1. In1 La1 S2 (#51): DFT (r2SCAN) lowest ω_opt(Γ) (< 0 if imaginary) -85.71 1/cm
2. Au1 Hf4 Rh1 (#123): DFT (PBEsol) lowest ω_opt(Γ) (< 0 if imaginary) 59.64 1/cm, phonon-limited basal-plane resistivity at 300 K 21.34 μΩ·cm, 300 K lattice-scattering resistivity along c 46.18 μΩ·cm, total EPC strength λ 0.339, electron mean free path at 300 K 6.909 nm
3. Co1 Li3 O4 (#65), on the lattice of Li3IrO4: DFT (PBEsol) lowest ω_opt(Γ) (< 0 if imaginary) 29.77 1/cm
4. Ca3SiO (Imma): PET-MAD-S 1.6 (machine-learned potential) lowest ω_opt(Γ) (< 0 if imaginary) -29.38 1/cm
5. Na2SrBiF (P4/mmm): DFT (PBEsol) lowest ω_opt(Γ) (< 0 if imaginary) 69.79 1/cm
6. Pt3 V1 (#221), -3% uniaxial strain along [001]: HISS lowest ω_opt(Γ) (< 0 if imaginary) 121.8 1/cm
7. InGa3Al4P8 (R3m): DFT (PBEsol) lowest ω_opt(Γ) (< 0 if imaginary) 37.40 1/cm, direction-averaged optical dielectric constant 9.482, orientation-averaged phonon thermal conductivity at 300 K 28.60 W/m-K, κ_L perpendicular to c at 300 K 34.73 W/m-K, average κ_L at 300 K (isotopically pure) 29.02 W/m-K, static refractive index n(0) averaged over directions 3.079
8. stannite Cu2ZnSiTe4 (I-42m), -1.2% biaxial strain in the (100) plane: DFT (r2SCAN) lowest ω_opt(Γ) (< 0 if imaginary) 55.51 1/cm